Computed values

| Compound | Space group | Theory | Result |
|---|---|---|---|
| TaW2 | Fd-3m | PET-OMat-S (machine-learned potential) | cell volume V (24 atoms) 421.2 Å³; volume per atom 17.55 Å³ |
| RhPdZnAl | P4mm | r2SCAN meta-GGA | cell volume V 54.37 Å³; number of atoms in the cell 4 |